Q: What does HSE06 give for KBi₃O₄I₂ (space group Amm2)?
A: The calculated minimum direct band gap is 3.07 eV, the calculated energy gap including spin-orbit interaction is 2.05 eV and the calculated min. direct gap (incl. SOC) is 2.25 eV.

Q: What does r2SCAN give for HfNb (space group Imma)?
A: The magnitude of CQ(Nb) is 33.3 MHz and the max. NQR freq. (Nb) is 5.54 MHz.

Task: estimate the r2SCAN result for stage-1 LiC₆.
Answer: mean atomic volume 8.4 Å³/atom

Task: estimate the r2SCAN result for germanium disulfide (GeS₂) (space group I-42d) (absolute temperature 600 K).
Answer: lattice thermal conductivity along the a axis 3.0 W m-1 K-1, κph ∥ b 3.0 W m-1 K-1 and lattice thermal conductivity along the c axis 4.0 W m-1 K-1

Q: What does r2SCAN give for Al hopping between interstitial positions in tetragonal tin monoxide (q = +3) (remark: The lowest form's or the saddle's largest moves, in the smaller cell and then in HSE06, add up to over 0.8 Å, so HSE06's value is less sure)?
A: The ΔEm for migration in the (0 0 1) plane is 1.88 eV and the upper bound for the barrier height of long-range 3-D migration is 2.50 eV.

Task: estimate the vdW-DF3-opt2 result for RhSbSe₃ (space group Pnma).
Answer: density ρ 6.80 g/cm3 and decomposition energy (negative if stable) 26 meV per atom

Q: What does r2SCAN+rVV10 give for Rb₂CuCl₃ (space group Pnma)?
A: The F_vib including zero-point energy at 50 K is 20 meV per atom, the F_vib including zero-point energy at 100 K is 14 meV per atom, the F_vib including zero-point energy at 200 K is -14 meV per atom, the F_vib including zero-point energy at 298 K is -53 meV per atom, the F_vib including zero-point energy at 600 K is -216 meV per atom and the F_vib including zero-point energy at 1000 K is -493 meV per atom.

Task: estimate the r2SCAN with HSE06 band edges result for Mg substituting for Al (Mg_Al) in Ba₃Al₄O₉ (space group P-1) (2i, frac. coords. 0.41 0.18 0.81, growth conditions minimizing the defect's E_form) (remark: further charges may be stable).
Answer: defect formation energy at the valence band maximum (q = +1) 1.76 eV, defect formation energy at the valence band maximum (q = 0) 1.50 eV and defect formation energy at the valence band maximum (q = -1) 2.92 eV

Q: What does HSE06 give for the I-42d CuInTe₂(001)/I-42d ZnSnSb₂(100) heterojunction, coincidence cell 2 (remark: not checked against measurements)?
A: The valence band offset (film relative to the substrate) is -0.07 eV and the conduction band offset (film relative to the substrate) is 0.41 eV.

Task: estimate the PBEsol result for Ti3C (space group R-3c) (on the lattice of Ti3O).
Answer: minimum optical phonon frequency ω_min at the Γ point (imaginary modes negative) 67.10 cm^-1

Q: What does r2SCAN give for TiFeNiSi₂ (space group I-4m2)?
A: The minimum optical phonon frequency ω_min at the Γ point (imaginary modes negative) is 162.3 cm^-1.

Task: estimate the r2SCAN result for inverse Heusler Mn2RuSn (space group F-43m) (-1.5% biaxial strain in the (111) plane).
Answer: lattice parameter a 6.268 Å, density ρ 8.896 g/cm3, avg. NN distance rNN 2.696 Å, minimum first-shell distance around Sn 2.704 Å, distance from tin to the furthest atom in its first coordination sphere 2.745 Å and relative change in the (111) interplanar spacing 0.948 %

Task: estimate the HSE06 result for Mo₄O₄(PO₄)₅ (space group Cc).
Answer: calculated bandgap energy 1.43 eV

Task: estimate the r2SCAN+D3(BJ) result for C₁₃H₁₀N₄Se₅ (space group C2) (remark: doubtful).
Answer: reciprocal of the direction-averaged inverse hole effective mass 1.199 mₑ

Q: What does r2SCAN shifted to the HSE06 gap+SOC give for BiMoO₄Cl (space group C2/m)?
A: The index of refraction along b at a wavelength of 589 nm is 2.13, the refractive index for 589 nm light polarised parallel to the c-axis is 2.20 and the refractive index along a* (λ = 589 nm) is 2.29.

Q: What does AM05 give for Ga5AlN2As4 (space group Cm)?
A: The near-Fermi-level density of states (DOS, window half-width ≈ 0.4 eV) is 0.033 states/eV per atom.